Computed values

## Sr2CuIO6 in I4/m
DFT-r2SCAN results
average Bader charge of Sr: 1.65 e
average Bader charge of Cu: 1.04 e
average Bader charge of I: 3.25 e
average Bader charge of O: -1.27 e

## P4/mbm Nb3Si2(111) on C2/m AlNbO4(20-1)
r²SCAN+rVV10 results
remark: this method failed a lab check: work of separation
work of separation W_sep: 1.78 J m-2

## BaPt₂In in P6₃/mmc
DFT-r2SCAN results
bare intraband plasma frequency ħω_p: 4.52 eV
lowest unscreened intraband plasma energy over electric-field directions: 2.00 eV
position of the lowest plasmon resonance: 9.83 eV
plasmonic quality factor −ε1/ε2 at 633 nm: 0.42
solar absorptance of an opaque sample: 42 %

## Ba6Zn6Ge3Sn2Si in P-62m
DFT-r2SCAN results
calculated energy band gap: 0.00 eV

## Dy₂Ti₂O₅Se₂ in I4/mmm
DFT-r2SCAN results
remark: 4f levels left out
E_above_hull: 0.0 meV atom⁻¹
density: 6.34 g cm⁻³

## HfZrP₂ in P6₃mc
DFT-r2SCAN results
incompressibility: 147 GPa

## AuGe₄Te₅ in I4/mmm
r²SCAN+rVV10 results
CIELAB lightness L*: 91
CIE a*: 1
b* (CIELAB color): 0.00
C*: 1

## Mg₃TcN₄ in Pmn2₁
DFT-r2SCAN results
heat of formation: -0.72 eV/atom

## Y10Sn4C3 in I4/mmm
DFT-r2SCAN results
interband imaginary permittivity ε″ at 0.5 eV: 29
interband imaginary permittivity ε″ at 0.75 eV: 10
interband imaginary permittivity ε″ at 1 eV: 11
interband imaginary permittivity ε″ at 1.25 eV: 16
interband imaginary permittivity ε″ at 1.5 eV: 19
interband imaginary permittivity ε″ at 2 eV: 16

## C₁₈H₂₄CuN₁₂O₁₀V₂ in P1̄
r²SCAN+rVV10 results
per-atom electron population of the occupied O(2p) states: 4.4
centre of gravity of the occupied O 2p states with respect to the top of the valence band: -3.71 eV
per-atom electron population of the occupied N(2p) states: 3.6
centre of gravity of the occupied N 2p states with respect to the top of the valence band: -5.87 eV
per-atom electron population of the occupied H(1s) states: 0.6
centre of gravity of the occupied H 1s states with respect to the top of the valence band: -7.52 eV

## MgAg₂SnSe₄ in I4̄2m, +1% biaxial strain in the (100) plane, other dimensions held
r²SCAN+rVV10 results
calculated minimum vertical band gap: 0.425 eV

## VCo₂Pt₂ in Cmcm
DFT-r2SCAN results
density of states at the Fermi energy: 0.63 per eV per atom

## CoCrN2 in R3m
DFT-r2SCAN results
average spin moment per Co atom including induced moments: 2 μB
average spin moment per Cr atom including induced moments: 1.84 μB

## CsNa₂SbS₄ in I4̄2m
r²SCAN+rVV10 results
average Bader charge of Cs: 0.80 e
average Bader charge of Na: 0.86 e
average Bader charge of Sb: 1.69 e
average Bader charge of S: -1.05 e

## Sr₆P₃S in P2₁/c
r²SCAN+rVV10 results
saturation magnetisation μ_0M_s: 0.036 T
spin polarisation P(EF): 91 %

## TaO2 in Pbca, holes
r²SCAN with spin–orbit coupling results
remark: The undoped crystal's own electrons and holes change the coefficient by 10 μV/K or more up to 10²¹ per cm³ at 300 K, up to 10²¹ at 600 K and up to 10²¹ at 900 K, and the second set's often at heavier doping and lower temperature too. Those values, of which some even have their sign reversed, hang on the overlap, and on giving electrons and holes the same relaxation time. r2SCAN can close a real gap
Seebeck coefficient S at room temperature and doping concentration 1e+18 cm⁻³: -29 μV/K
Seebeck coefficient S at room temperature and doping concentration 1e+19 cm⁻³: -22 μV/K
Seebeck coefficient S at room temperature and doping concentration 1e+20 cm⁻³: 52 μV/K
Seebeck coefficient S at room temperature and doping concentration 1e+21 cm⁻³: 141 μV/K

## Mg₂NiRuGe₂ in Ibam
DFT-r2SCAN results
CIELAB lightness L*: 74
CIE a*: 2
b* (CIELAB color): 9
C*: 10

## Li₂O₂ in Pnma
DFT-r2SCAN results
m*_DOS (electrons): 7.7 mₑ
CB effective density of states at room temperature: 5.4e+20 per cm³
energy separation to the next conduction band: 0.00 eV
hole mass: 2.3 mₑ
density of states effective mass of holes: 3.2 mₑ
effective valence band density of states (300 K): 1.4e+20 per cm³

## Ba₂UBe₂P₄ in C2/m
DFT-r2SCAN results
atomic volume: 22.7 Å³/atom

## Cs₂RbInP₂ in Ibam, indium antisite on the rubidium site
DFT-HSE06 results
remark: further charges may be stable
transition level (0/2+) above Ev: 0.43 eV
transition level (0/2+) below Ec: 1.12 eV

## LiGdTe₂ in P3m1, (011̄1)-oriented surface
DFT-r2SCAN results
remark: may be polar
surface energy γ: 0.42 J m-2

## beta-SeO₂, conduction electrons
r²SCAN with spin–orbit coupling results
Seebeck coefficient S at T = 600 K and doping concentration 1e+18 cm⁻³: -725 μV/K
Seebeck coefficient S at T = 600 K and doping concentration 1e+19 cm⁻³: -527 μV/K
Seebeck coefficient S at T = 600 K and doping concentration 1e+20 cm⁻³: -331 μV/K
Seebeck coefficient S at T = 600 K and doping concentration 1e+21 cm⁻³: -155 μV/K

## N2S3O in Cc, at 8 GPa
r²SCAN+D3(BJ) results
lowest ω_opt(Γ) (< 0 if imaginary): 90.58 1/cm

## CaMgSi₂O₆ in C2/c, aluminum substituting for magnesium
r²SCAN with HSE06 band edges results
transition level (1-/1+) above Ev: 5.41 eV
transition level (1-/1+) below Ec: 1.10 eV